monoclinic Ru3Sc2Si4 [C2/c] / DFT-r2SCAN / plasma frequency: 1.07 eV / root-mean-square Fermi velocity: 1.22 ×10⁵ m/s / λ × ρ0: 57.2 ×10⁻¹⁶ Ω m² / plasma frequency along the direction where it is lowest: 1.00 eV / ωp,max: 1.13 eV / resistivity–mean free path product along the best axis: 53.7 ×10⁻¹⁶ Ω m²
tetragonal NiFeV2 [P4/mmm] / DFT-r2SCAN / plasma frequency: 5.04 eV / root-mean-square Fermi velocity: 3.45 ×10⁵ m/s / λ × ρ0: 7.21 ×10⁻¹⁶ Ω m² / plasma frequency along the direction where it is lowest: 4.90 eV / ωp,max: 5.31 eV / resistivity–mean free path product along the best axis: 6.29 ×10⁻¹⁶ Ω m²
orthorhombic Cu5Pt6Fe [Immm] / DFT-r2SCAN / plasma frequency: 5.76 eV / root-mean-square Fermi velocity: 6.20 ×10⁵ m/s / λ × ρ0: 10.5 ×10⁻¹⁶ Ω m² / plasma frequency along the direction where it is lowest: 5.44 eV / ωp,max: 6.16 eV / resistivity–mean free path product along the best axis: 9.08 ×10⁻¹⁶ Ω m²
monoclinic Y4GeAsTe2 [P2/m] / r²SCAN+rVV10 / plasma frequency: 3.50 eV / root-mean-square Fermi velocity: 6.99 ×10⁵ m/s / λ × ρ0: 28.5 ×10⁻¹⁶ Ω m² / plasma frequency along the direction where it is lowest: 3.16 eV / ωp,max: 3.69 eV / resistivity–mean free path product along the best axis: 26.4 ×10⁻¹⁶ Ω m²